Simulation summary

* WCoNi2 in I4/mmm: PBEsol+DMFT electronic heat capacity coefficient γ 7.460 mJ/(mol K²)
* Rb2Pd3S4 in Fmmm: r2SCAN isochoric heat capacity (50 K) 80.1 J/(mol K), isochoric heat capacity (100 K) 137.7 J/(mol K), isochoric heat capacity (200 K) 191.7 J/(mol K), isochoric heat capacity (298 K) 207.9 J/(mol K), isochoric heat capacity (600 K) 220.5 J/(mol K), isochoric heat capacity (1000 K) 223.2 J/(mol K)
* TiNbSnB in P6̄m2, No. 187: r2SCAN energy above hull 72 meV/atom, cohesive energy 5.68 eV/atom, states at Fermi level 0.35 per eV per atom, unenhanced Sommerfeld coefficient 3.28 mJ/(mol K²), density 6.96 g/cm³, formation energy with spin-orbit coupling -0.537 eV/atom
* VMnFeGa in F4̄3m, No. 216: r2SCAN energy above hull 49 meV/atom, cohesive energy 4.05 eV/atom, states at Fermi level 0.77 per eV per atom, unenhanced Sommerfeld coefficient 7.28 mJ/(mol K²), density 7.22 g/cm³
* amorphous Zr36Hf26La26Mg12 oxide: r2SCAN+rVV10 (remark: a learned potential made the glass) vibrational entropy at 300 K 2.53 k_B per atom, zero-point energy 63.4 meV/atom
* NiAl₂S₄ in P4₁22, No. 91: r2SCAN vibrational entropy (50 K) 6.3 J/(mol K), vibrational entropy (100 K) 34.3 J/(mol K), vibrational entropy (200 K) 102.9 J/(mol K), vibrational entropy (298 K) 158.9 J/(mol K), vibrational entropy (600 K) 270.9 J/(mol K), vibrational entropy (1000 K) 358.4 J/(mol K)
* pyrite-type PbO2 in Pa-3: r2SCAN vibrational entropy (50 K) 8.1 J/(mol K), vibrational entropy (100 K) 23.7 J/(mol K), vibrational entropy (200 K) 51.9 J/(mol K), vibrational entropy (298 K) 74.4 J/(mol K), vibrational entropy (600 K) 121.2 J/(mol K), vibrational entropy (1000 K) 158.1 J/(mol K); vs measured: PbO2 (tetragonal, P42/mnm): standard entropy = 68.6 J/(mol K) (298 K)
* ZnIn2GeN4 in I-42m: r2SCAN, harmonic ratio of the lowest phonon gap's upper edge to its lower (1 if there is no gap) by r2SCAN 1.38, zero-point energy by r2SCAN 68.7 meV per atom, vibrational entropy at 298 K by r2SCAN 159.2 J/(mol K)
* MoW7 in P4/mmm: PBEsol+DMFT electronic heat capacity coefficient γ 10.008 mJ/(mol K²)
* RhNi₆Ag in P4/mmm, No. 123: PBEsol+DMFT electronic heat capacity coefficient γ 69.680 mJ/(mol K²)
* AuIn8Bi2 in C2/m: r2SCAN energy above hull 79 meV/atom, cohesive energy 2.51 eV/atom, states at Fermi level 0.41 per eV per atom, unenhanced Sommerfeld coefficient 10.7 mJ/(mol K²), density 8.06 g/cm³, formation energy with spin-orbit coupling -0.041 eV/atom
* Ti₃Ir₄Zn in Pmma, No. 51: r2SCAN energy above hull 57 meV/atom, cohesive energy 6.32 eV/atom, states at Fermi level 0.76 per eV per atom, unenhanced Sommerfeld coefficient 14.40 mJ/(mol K²), density 13.95 g/cm³, formation energy with spin-orbit coupling -0.809 eV/atom
* Ir₃Ga in I4/mcm, No. 140: PBEsol lowest optical phonon at the zone centre (negative if imaginary) 69.29 cm⁻¹, mean linear thermal expansion coefficient at 300 K 7.465 10⁻⁶/K, mean Grüneisen parameter at 300 K 2.403, heat capacity at constant pressure at 300 K 99.08 J/(mol K), entropy at 298.15 K 146.80 J/(mol K)
* a-Ca₅₅Mg₄₅: r2SCAN (remark: a learned potential made the glass) states at Fermi level 0.82 per eV per atom, bare Sommerfeld coefficient 2.3 ×10⁻⁴ k_B/K per atom
* FeNi₄Cu₃ in I4/mmm, No. 139: r2SCAN energy above hull 81 meV/atom, cohesive energy 4.35 eV/atom, states at Fermi level 0.60 per eV per atom, unenhanced Sommerfeld coefficient 11.20 mJ/(mol K²), density 9.08 g/cm³
* Ir4Al in I4/m: r2SCAN energy above hull 87 meV/atom, cohesive energy 6.75 eV/atom, states at Fermi level 0.83 per eV per atom, unenhanced Sommerfeld coefficient 9.75 mJ/(mol K²), density 18.75 g/cm³, formation energy with spin-orbit coupling -0.322 eV/atom
* ZnPtTeO₆ in P4₂nm, No. 102: r2SCAN vibrational entropy (50 K) 7.2 J/(mol K), vibrational entropy (100 K) 35.1 J/(mol K), vibrational entropy (200 K) 100.8 J/(mol K), vibrational entropy (298 K) 158.4 J/(mol K), vibrational entropy (600 K) 289.8 J/(mol K), vibrational entropy (1000 K) 398.7 J/(mol K)
* Y₃BiO₇ in Cmcm, No. 63: r2SCAN, harmonic, at constant volume harmonic heat capacity at 298 K by r2SCAN 220 J/(mol K)
* V₂GeO₆ in C2/m, No. 12, (1 0 0) surface, 6.9 Å thin film: PBEsol+DMFT electronic heat capacity coefficient γ 74.529 mJ/(mol K²)
* MnHC₂O₃ in P2₁/c, No. 14: r2SCAN isochoric heat capacity (50 K) 18.2 J/(mol K), isochoric heat capacity (100 K) 45.5 J/(mol K), isochoric heat capacity (200 K) 79.8 J/(mol K), isochoric heat capacity (298 K) 102.2 J/(mol K), isochoric heat capacity (600 K) 137.2 J/(mol K), isochoric heat capacity (1000 K) 154.7 J/(mol K)
* ScPt₂Zn₂Ga₂ in R3̄m, No. 166: r2SCAN energy above hull 58 meV/atom, cohesive energy 4.15 eV/atom, states at Fermi level 0.47 per eV per atom, unenhanced Sommerfeld coefficient 7.84 mJ/(mol K²), density 10.29 g/cm³, formation energy with spin-orbit coupling -0.709 eV/atom
* MgTi₆Pd₁₂ in R3̄, No. 148: r2SCAN energy above hull 83 meV/atom, cohesive energy 4.72 eV/atom, states at Fermi level 0.71 per eV per atom, unenhanced Sommerfeld coefficient 31.5 mJ/(mol K²), density 9.09 g/cm³
* SrCa₂Ag₂Al₇ in R3̄m, No. 166: r2SCAN energy above hull 0.0 meV/atom, cohesive energy 3.41 eV/atom, states at Fermi level 0.38 per eV per atom, unenhanced Sommerfeld coefficient 10.8 mJ/(mol K²), density 3.83 g/cm³
* Cr₅Al in P4/mmm, No. 123: PBEsol+DMFT electronic heat capacity coefficient γ 34.542 mJ/(mol K²)
* Sc₂RuAl in Fm3̄m, No. 225: r2SCAN energy above hull 64 meV/atom, cohesive energy 5.04 eV/atom, states at Fermi level 0.54 per eV per atom, unenhanced Sommerfeld coefficient 5.04 mJ/(mol K²), density 5.11 g/cm³
* Tl₂AgCuSe₄ in I4̄, No. 82: r2SCAN+rVV10 energy above hull 20 meV/atom, cohesive energy 3.10 eV/atom, states at Fermi level 0.015 per eV per atom, unenhanced Sommerfeld coefficient 0.24 mJ/(mol K²), density 6.91 g/cm³, formation energy with spin-orbit coupling -0.240 eV/atom
* K₂PtAs₂ in Cmcm, No. 63: r2SCAN, harmonic ratio of the lowest phonon gap's upper edge to its lower (1 if there is no gap) by r2SCAN 1.32, zero-point energy by r2SCAN 21.7 meV per atom, vibrational entropy at 298 K by r2SCAN 220.5 J/(mol K)
* HfIr2Zn in Fm-3m: r2SCAN, harmonic ratio of the lowest phonon gap's upper edge to its lower (1 if there is no gap) by r2SCAN 1, zero-point energy by r2SCAN 26.8 meV per atom, vibrational entropy at 298 K by r2SCAN 143.6 J/(mol K)
* LaMg5Ag4 in P4/mmm: r2SCAN energy above hull 44 meV/atom, cohesive energy 2.58 eV/atom, states at Fermi level 0.49 per eV per atom, unenhanced Sommerfeld coefficient 11.6 mJ/(mol K²), density 5.63 g/cm³
* L12 Pt3Zn in Pm-3m: r2SCAN vibrational entropy (50 K) 22.8 J/(mol K), vibrational entropy (100 K) 64.8 J/(mol K), vibrational entropy (200 K) 124.4 J/(mol K), vibrational entropy (298 K) 162.4 J/(mol K), vibrational entropy (600 K) 231.2 J/(mol K), vibrational entropy (1000 K) 281.6 J/(mol K)
* haydeeite (Cu₃Mg(OH)₆Cl₂): r2SCAN+rVV10 isochoric heat capacity (50 K) 50 J/(mol K), isochoric heat capacity (100 K) 117 J/(mol K), isochoric heat capacity (200 K) 216 J/(mol K), isochoric heat capacity (298 K) 277 J/(mol K), isochoric heat capacity (600 K) 356 J/(mol K), isochoric heat capacity (1000 K) 391 J/(mol K)
* V₂RhS₄Se₂ in P3m1, No. 156: PBEsol+DMFT electronic heat capacity coefficient γ 28.359 mJ/(mol K²)